zirconium disilicide/silicon(110) interface, with B segregation | r²SCAN with HSE06 band edges (remark: this method failed its lab check) | n-type SBH: 0.57 eV | p-type SBH: 0.55 eV
zinc/Cd₂SeTe(110) interface | r²SCAN with HSE06 band edges (remark: this method failed a lab check: a barrier's change between two contacts on one III–V crystal; this method failed a lab check: a barrier's change between two nitrides or other such compounds on Si or Ge) | n-type SBH: 0.08 eV | p-type SBH: 1.02 eV
Zr2Co on 6H-SiC(0001) | r²SCAN with HSE06 band edges (remark: this method failed its lab check) | n-type SBH: 0.77 eV | p-type SBH: 2.13 eV
Te substituting for As at the Pd(001)/GaAs(001) interface, sheet concentration of 1.56×10¹⁴ atoms/cm² | r2SCAN meta-GGA (remark: a lone dopant may differ; an idealized interface; this method failed its lab check on Si and Ge) | n-type SBH: 0.44 eV | hole Schottky barrier height: 0.52 eV
VRh₃(111) (Pm-3m)/Sr₃P₂O₈(0001) (R-3m) | r²SCAN+rVV10 with HSE06 band edges (remark: this method failed a lab check: a barrier's change between two metals on one substrate) | n-type SBH: 3.29 eV | p-type SBH: 4.24 eV
La2Sn5 on 3C-SiC(001) | r²SCAN with HSE06 band edges (remark: this method failed its lab check) | n-type SBH: 0.39 eV | p-type SBH: 1.83 eV
platinum(100) (Fm-3m)/magnesium silicon arsenide (001) (I-42d) | r²SCAN+rVV10 with HSE06 band edges (remark: this method failed a lab check: a barrier's change between two metals on one substrate) | n-type SBH: 1.10 eV | p-type SBH: 0.659 eV
Fm-3m Ag(111) on P-62m CaP(10-10) | r²SCAN+rVV10 with HSE06 band edges (remark: this method failed a lab check: a barrier's change between two metals on one substrate) | n-type SBH: 0.346 eV | p-type SBH: 0.680 eV